When KMo₂P₄O₁₄ (#2) is calculated with hybrid DFT (HSE06), the computed band-gap energy is 1.0 eV. When B4ON3F (Cm) is calculated with hybrid DFT (HSE06), the computed band-gap energy is 6.0 eV. We ran hybrid DFT (HSE06) on ThPbI₆ (#163) and found that its computed band-gap energy is 2.9 eV. We ran hybrid DFT (HSE06) on La₅Ge₃N₉ (#41) and found that its computed band-gap energy is 3.1 eV. We ran DFT (r2SCAN) on Rh₁₂Ti₃Sc (#123) and found that its computed band-gap energy is 0.0 eV. We ran hybrid DFT (HSE06) on AuHgCsS₂ (#67) and found that its computed band-gap energy is 2.5 eV. When CaRaAs₂ (#187) is calculated with r2SCAN+rVV10, the computed band-gap energy is 0.0 eV. When Cr8Fe (I4/mmm) is calculated with DFT (r2SCAN), the computed band-gap energy is 0.0 eV.